DFT results

Q: What does PBEsol give for trigonal Zn2CaAs2 (space group P-3m1) (at 4 GPa)?
A: The harmonic mean of the directional hole effective masses is 0.153 m_e.

Task: estimate the GLLB-SC result for monoclinic SiO2 (space group C2/c) (-2.25% uniaxial strain along [100], other dimensions held) (remark: doubtful).
Answer: harmonic mean of the directional hole effective masses 3.922 m_e

Task: estimate the revPBE result for NiAs-type MgTe (space group P6_3/mmc).
Answer: harmonic mean of the directional hole effective masses 0.287 m_e

Task: estimate the r²SCAN+D3(BJ) result for trigonal ordered Ga0.5Al0.5N (space group P3m1) (+2.4% biaxial strain in the (0001) plane, other dimensions held).
Answer: harmonic mean of the directional hole effective masses 0.545 m_e

Q: What does LDA give for cubic Rb2Se (remark: doubtful)?
A: The harmonic mean of the directional hole effective masses is 2.263 m_e.

Q: What does GFN1-xTB (tight binding) give for rhombohedral GeC (space group R-3m) (+2% uniaxial strain along [1-100])?
A: The harmonic mean of the directional hole effective masses is 0.241 m_e, the strain energy is 3.964 meV/atom and the axial stress under uniaxial loading (tensile positive) is 4.863 GPa.

Q: What does LDA give for rorisite (CaFCl) (space group P4/nmm) (+3% biaxial strain in the (001) plane, other dimensions held) (remark: doubtful)?
A: The harmonic mean of the directional hole effective masses is 1.570 m_e.

Task: estimate the GFN1-xTB (tight binding) result for β-Si3N4 (+1.6% uniaxial strain along [0001]).
Answer: harmonic mean of the directional hole effective masses 1.672 m_e, strain energy 2.852 meV/atom and axial stress under uniaxial loading (tensile positive) 5.010 GPa

Task: estimate the r2SCAN result for fluorite CdF2 (space group Fm-3m).
Answer: harmonic mean of the directional hole effective masses 2.745 m_e

Q: What does PBE+D3(BJ) give for orthorhombic B3P2N (space group Imm2)?
A: The harmonic mean of the directional hole effective masses is 0.290 m_e and the ΔH_mix relative to BP (F-43m) and BN (F-43m) is 327.0 meV/atom.

Q: What does LDA give for cristobalite-type BPO4 (space group I-4) (+1.5% biaxial strain in the (001) plane) (remark: doubtful)?
A: The harmonic mean of the directional hole effective masses is 2.371 m_e.

Q: What does r2SCAN give for cubic BiK3?
A: The harmonic mean of the directional hole effective masses is 0.363 m_e.

Q: What does PBEsol give for cassiterite (SnO2) (+2.25% biaxial strain in the (001) plane, other dimensions held)?
A: The harmonic mean of the directional hole effective masses is 1.461 m_e, the strain energy is 13.22 meV/atom and the half-trace of the in-plane stress tensor (compression negative) is 7.609 GPa.

Task: estimate the PBEsol result for orthorhombic HfGe2SiO8 (space group Pmmm) (+1.5% uniaxial strain along [001], other dimensions held).
Answer: harmonic mean of the directional hole effective masses 1.799 m_e and axial stress under uniaxial loading (tensile positive) 7.290 GPa

Q: What does TASK give for cubic Ca3NSb (space group Pm-3m) (+1.6% uniaxial strain along [001], other dimensions held)?
A: The harmonic mean of the directional hole effective masses is 0.275 m_e.

Task: estimate the LDA result for vacancy-ordered double perovskite SnCs2Cl6 (-1% biaxial strain in the (001) plane) (remark: doubtful).
Answer: harmonic mean of the directional hole effective masses 1.666 m_e

Task: estimate the r2SCAN result for trigonal ordered Ge0.25Si0.75 (space group P3m1).
Answer: harmonic mean of the directional hole effective masses 0.214 m_e

Task: estimate the BLYP result for BN (space group F-43m) (+1% biaxial strain in the (001) plane).
Answer: harmonic mean of the directional hole effective masses 0.538 m_e, strain energy 2.905 meV/atom and half-trace of the in-plane stress tensor (compression negative) 8.327 GPa

Task: estimate the GLLB-SC result for cubic perovskite TiPbO3 (at 12 GPa).
Answer: harmonic mean of the directional hole effective masses 0.499 m_e

Task: estimate the PBEsol result for trigonal AlGa2N3 (space group P3m1) (+3% biaxial strain in the (0001) plane, other dimensions held).
Answer: harmonic mean of the directional hole effective masses 0.448 m_e, strain energy 27.72 meV/atom and half-trace of the in-plane stress tensor (compression negative) 12.99 GPa

Task: estimate the PBEsol result for a two-dimensional (2D) nanosheet of ordered Sn0.5Ge0.5Bi2S4.
Answer: harmonic mean of the directional hole effective masses 0.741 m_e

Task: estimate the PBE result for Li8PbO6 (space group R-3) (remark: doubtful).
Answer: harmonic mean of the directional hole effective masses 1.542 m_e

Q: What does LDA give for rock-salt CaS (space group Fm-3m) (at 2 GPa)?
A: The harmonic mean of the directional hole effective masses is 0.437 m_e.

Task: estimate the PBE result for cubic ordered LiBr0.75Cl0.25 (space group Pm-3m).
Answer: harmonic mean of the directional hole effective masses 1.179 m_e